{"compound": "Ba₂SrAu₃O₆", "space_group": "C2/m, no. 12", "method": "r2SCAN+D3(BJ)-ATM", "unit cell volume [Å³]": 523.7, "number of atoms in the cell": 24}
{"compound": "MgCdZnSe₃", "space_group": "Cm, no. 8", "method": "DFT-HSE06", "volume of the conventional unit cell (12 atoms) [Å³]": 312.9}
{"compound": "AlTaO₄", "space_group": "P2/c, no. 13", "method": "DFT-r2SCAN", "unit cell volume (12 atoms) [Å³]": 120.5}
{"compound": "KCaZrBiO₆", "space_group": "F4̄3m, no. 216", "method": "DFT-PBEsol", "cell volume [Å³]": 563.2, "number of formula units Z": 4, "volume per atom [Å³]": 14.08}